First-principles data

According to r2SCAN+rVV10 with HSE06 band edges, the Au(110)/monolayer PbI2 junction (remark: this method failed a lab check: a barrier's change between two contacts, against spectra) has a hole barrier of 2.379 eV.
According to r2SCAN with HSE06 band edges, a-ZrO2 covered by crystalline WAlC2, interfacial oxygen 4.5 nm⁻² (remark: a learned potential made the glass; doubtful) has a hole barrier of 4.115 eV.
According to r2SCAN+rVV10 with HSE06 band edges, Bi2Se3(0001) with a Ti2AlN(0001) overlayer (remark: this method failed a lab check: a barrier's change between two metals on one substrate) has a hole barrier of 1.04 eV.
At the r2SCAN with hybrid band edges level, the GaN–a-Hf0.7La0.3O1.59N0.18 interface (remark: a learned potential made the glass) shows a hole barrier of 0.204 eV.
At the r2SCAN with HSE06 band edges level, a Mg contact to AlGaAs2(001) (remark: this method failed a lab check: a barrier's change between two contacts on one III–V crystal; this method failed a lab check: a barrier's change between two nitrides or other such compounds on Si or Ge) shows a hole barrier of 0.836 eV.
According to r2SCAN with HSE06 band edges, a-HfO2 covered by crystalline CrNb, interfacial oxygen 7 nm⁻² (remark: a learned potential made the glass; doubtful) has a hole barrier of 3.635 eV.
At the r2SCAN with HSE06 band edges level, crystalline Hf3TaC4 on amorphous HfSiO4 with 7 O/nm² between them (remark: a learned potential made the glass; doubtful) shows a hole barrier of 4.677 eV.
According to r2SCAN with HSE06 band edges, a-Al2O3 covered by crystalline HfC (remark: a learned potential made the glass; doubtful) has a hole barrier of 3.92 eV.